DFT results

| compound | space group | method | result |
|---|---|---|---|
| Mo2S3Se | R3m | PBE+D3(BJ) | conventional cell volume (hexagonal axes) 319.3 Å³; number of atoms in the cell 18 |
| Cs3KRe2N6 | Cm | DFT (r2SCAN) | conventional cell volume 1105 Å³; number of atoms in the cell 48 |
| InCu | P63/mmc | DFT (LDA) | conventional cell volume 71.39 Å³; number of formula units Z 2; volume per atom 17.85 Å³ |
| TlAgAu2F8 | I-4 | DFT (r2SCAN) | conventional cell volume 371.5 Å³; number of formula units Z 2 |
| SiGe | P-6m2 | WC | conventional cell volume 85.06 Å³; number of atoms in the cell 4 |
| La2Ni2In | P4/mbm | MACE-MPA-0 (machine-learned potential) | conventional cell volume 228.0 Å³; number of atoms in the cell 10; volume per atom 22.80 Å³ |
| BiCdO2Cl | P21/m | hybrid DFT (HSE06) | conventional cell volume 195.5 Å³; number of atoms in the cell 10; volume per atom 19.55 Å³ |
| LaMoCrB6 | Imm2 | DFT (r2SCAN) | conventional cell volume 184.3 Å³; number of formula units Z 2 |